According to r²SCAN, a neutral vanadium-on-Ni antisite defect in V2CoNiSi2 in R-3m (24-atom cell) (remark: doubtful) has a mean outward shift of the defect site's first shell of neighbours of -0.009 Å and a largest shift of a host atom of 0.110 Å.
According to r²SCAN, Li2Ba4SrGa2P4H2S2 in Pc has a volume of 24.4 Å³ per atom.
According to HSE06 + SOC, hole carriers in CaSnF6 in Fm-3m (remark: The holes are so heavy that they may hop rather than move in bands, which the calculation assumes) has a Seebeck coefficient at 900 K (doping 1e+18 per cm³) of 903 μV/K, a Seebeck coefficient at 900 K (doping 1e+19 per cm³) of 705 μV/K, a Seebeck coefficient at 900 K (doping 1e+20 per cm³) of 506 μV/K and a Seebeck coefficient at 900 K (doping 1e+21 per cm³) of 308 μV/K.
At the r²SCAN level, V5Ir2Pt4 in Pbam shows an electrons per atom (filled shells, V 3d) of 3.9, a band centre from the Fermi level (filled shells, V 3d) of -2.09 eV, an electrons per atom (filled shells, Ir 5d) of 7.9, a band centre from the Fermi level (filled shells, Ir 5d) of -3.69 eV, an electrons per atom (filled shells, Pt 5d) of 8.9 and a band centre from the Fermi level (filled shells, Pt 5d) of -4.02 eV.
According to r²SCAN, InGa2 in Cmmm has a width of hyperbolic range of 0.00 eV and a mean interband ε2 from 800 to 2500 nm of 87.
At the r²SCAN level, the (021) surface of VRh in Cmmm shows a surface energy of 2.58 J/m².
According to r²SCAN, ZnCd5S2Te4 in P3m1 has a formation energy of -0.61 eV per atom.
At the r²SCAN level, Rh2TaIn in I4/mmm shows a wavelength (dip in reflectance) of 660 nm and a reflectance (dip in reflectance) of 48 %.